r²SCAN run on MgSiP2 in Pna21 finished: √⟨u_a²⟩ of P at 298 K = 0.094 Å, root mean square displacement (RMSD) of P along the crystallographic b axis at 298 K = 0.086 Å, rms displacement of P along c at 298 K = 0.088 Å
r2SCAN+rVV10 run on La1 Se3 Yb1(131) surface in Cmcm finished: work function Φ = 4.92 eV